Task: estimate the SevenNet-0 (machine-learned potential) result for Na$_{5}$FBr$_{4}$ (I4/mmm).
Answer: cell volume 538.6 Å³ and number of formula units Z 2

Q: What does DFT (r2SCAN) give for Zr$_{6}$ScGa$_{2}$C$_{3}$ (C2/m)?
A: The cell volume (Z = 2) is 418.3 Å³.

Task: estimate the DFT (r2SCAN) result for Sc$_{10}$Ga$_{3}$Bi$_{3}$ (P-62m).
Answer: cell volume (Z = 1) 361.8 Å³ and volume per atom 22.61 Å³

Task: estimate the DFT (r2SCAN) result for YNpO$_{4}$ (R-3m).
Answer: cell volume (hexagonal axes) 228.8 Å³ and number of atoms in the cell 18

Q: What does PET-OMat-S (machine-learned potential) give for HgCr2O4 (I41/amd) (remark: doubtful)?
A: The cell volume is 346.2 Å³, the number of atoms in the cell is 28 and the volume per atom is 12.36 Å³.

Q: What does DFT (LDA) give for TaAsBr (P-3m1)?
A: The cell volume is 236.8 Å³ and the number of atoms in the cell is 12.

Task: estimate the optB88-vdW result for tantalum diselenide (P6$_{3}$/mmc).
Answer: cell volume (6 atoms) 138.1 Å³

Q: What does r²SCAN+U give for KCuNiF6 (F-43m)?
A: The cell volume is 465.1 Å³, the number of formula units Z is 4 and the volume per atom is 12.92 Å³.

Task: estimate the DFT (PBEsol) result for La$_{4}$Ru$_{3}$Cu (Pmm2).
Answer: cell volume (8 atoms) 181.7 Å³

Task: estimate the r²SCAN+U result for Mn$_{2}$InSbO$_{6}$ (R3).
Answer: cell volume (hexagonal axes, 30 atoms) 362.4 Å³ and volume per atom 12.08 Å³

Q: What does PET-OMat-S (machine-learned potential) give for Co$_{2}$Fe$_{2}$PdPtNi$_{2}$ (P2/m)?
A: The cell volume is 99.56 Å³ and the number of formula units Z is 1.

Task: estimate the DFT (r2SCAN) result for PdGeSi (P4/nmm).
Answer: cell volume (6 atoms) 100.5 Å³